Rb3OI [P63/mmc] by hybrid DFT (HSE06) => calculated VBM–CBM gap 1.9 eV